DFT results

According to GGA-PBEsol, Zr3FeO (space group Pm-3m, No. 221) (remark: not the ground state) has a total spin moment of 2.29 μB/formula unit. At the GGA-PBE level, SrMnBi2 (space group P4/nmm, No. 129) shows a net moment per formula unit of 0.00 μB. At the vdW-DF3-opt2 level, C15b ZrNi5 shows a total spin moment of 0.00 μB per formula unit. At the r²SCAN level, TaPt5Si (space group P4/nmm, No. 129) shows a magnetic moment of 0.00 μB/formula unit. According to r²SCAN, Sc2(SO4)3 (space group R-3c) has a total magnetic moment per formula unit of 0.00 μB. According to r2SCAN+U, CaFe2(P2O7)2 (space group P-1, No. 2) has a magnetic moment of 0.00 μB per formula unit. At the r²SCAN level, YCo3Ti2N4 (space group R-3m, No. 166) shows a total spin moment of 0.00 μB/formula unit. According to GGA-PBE, K2NaInP2 (space group Ibam, No. 72) has a net magnetic moment of 0.00 μB per formula unit. At the r2SCAN+rVV10 level, HgCdZn (space group Ama2, No. 40) shows a magnetic moment of 0.00 μB per formula unit. According to r²SCAN, RhGe3BAs4 (space group P1, No. 1) has a net moment per formula unit of 0.00 μB. At the r²SCAN level, ReFe15P64 (space group C2, No. 5) (remark: the magnetic order is undecided) shows a net moment of 0.00 μB/formula unit. At the GGA-PBEsol level, BaSrCu6O8 (space group Immm, No. 71) (remark: another spin order may be lower) shows a net magnetic moment of 0.86 μB per formula unit. According to r2SCAN+U+rVV10, CrCl2 (space group I4/mcm, No. 140) has a total spin moment per formula unit of 0.00 μB. At the LDA level, MnAlF5 (space group Immm, No. 71) (remark: other calculations of this phase find no net moment) shows a total magnetic moment of 5.00 μB/formula unit. At the PBE+U level, Li2V6O13 (space group C2/m, No. 12) shows a magnetic moment of 6.01 μB/formula unit. At the r²SCAN level, RhSiP3 (space group P21) shows a net moment of 0.00 μB/formula unit.